First-principles data

UNi2In (Fm-3m) by MACE-MPA-0 (machine-learned potential) → unit cell volume (Z = 4) 281.0 Å³
RuSbTe4 (P2/m) by r2SCAN+rVV10 → unit cell volume 2150 Å³, number of atoms in the cell 78
PbGe (F-43m) by PET-MAD-S 1.6 (machine-learned potential) → unit cell volume (8 atoms) 258.2 Å³
ZrCu2Zn3 (P6_3/mmc) by r2SCAN meta-GGA → unit cell volume (12 atoms) 175.6 Å³, volume per atom 14.63 Å³
ZnAs2Te (R3m) by vdW-DF2 → unit cell volume (hexagonal axes, Z = 3) 360.4 Å³, volume per atom 30.03 Å³
LiGaS2 (I-42d) by DFT (PBEsol) (remark: doubtful) → unit cell volume 321.5 Å³, number of atoms in the cell 16, volume per atom 20.09 Å³
Y2TeS (P6_3/mmc) by HSE03 → unit cell volume 196.9 Å³, number of formula units Z 2
SnP2S (Pmn2_1) by r2SCAN+rVV10 → unit cell volume (8 atoms) 176.4 Å³
Mn2C (I4/mcm) by DFT (PBEsol) → unit cell volume 99.32 Å³, number of atoms in the cell 12, volume per atom 8.277 Å³
Cu2SiSe4 (I-42m) by DFT (PBEsol) → unit cell volume 296.4 Å³, number of atoms in the cell 14
Sc4Ir2CuZn (R-3m) by r2SCAN meta-GGA → unit cell volume (hexagonal axes) 408.7 Å³, number of atoms in the cell 24
Mn3Fe7Co2Pd2 (P4mm) by SevenNet-l3i5 (machine-learned potential) → unit cell volume (14 atoms) 165.8 Å³
Si2N2O (Cmc21) by HSE06 hybrid DFT → unit cell volume (20 atoms) 237.6 Å³, volume per atom 11.88 Å³
Hf2Zr3Ga (P-6m2) by PET-OMat-S (machine-learned potential) → unit cell volume (Z = 1) 132.4 Å³
MoO3 (P-62m) by r2SCAN+rVV10 → unit cell volume (Z = 3) 182.0 Å³, volume per atom 15.17 Å³
KBe4SbO7 (P6_3mc) by r2SCAN meta-GGA → unit cell volume 232.4 Å³, number of atoms in the cell 26, volume per atom 8.940 Å³
TaO2 (I41/a) by MACE-MPA-0 (machine-learned potential) → unit cell volume 572.3 Å³, number of formula units Z 16, volume per atom 11.92 Å³
TaRu2RhAl2 (P4mm) by PET-OMat-S (machine-learned potential) → unit cell volume (Z = 1) 87.18 Å³
Fe3Pt2Ni3 (P4mm) by DFT-LDA → unit cell volume 93.27 Å³, number of atoms in the cell 8
MgZr2Ta (Cmmm) by r2SCAN meta-GGA → unit cell volume (8 atoms) 172.7 Å³, volume per atom 21.59 Å³
Rb3Sr2RhO6 (C2/m) by r2SCAN meta-GGA → unit cell volume (24 atoms) 409.9 Å³, volume per atom 17.08 Å³
Al7InP8 (P-3m1) by r2SCAN+D3(BJ) → unit cell volume (16 atoms) 261.6 Å³
TiCo2Pd (P4/mmm) by r2SCAN meta-GGA → unit cell volume (4 atoms) 51.40 Å³, volume per atom 12.85 Å³
TiNiGe (P4/nmm) by r2SCAN meta-GGA → unit cell volume (Z = 2) 83.54 Å³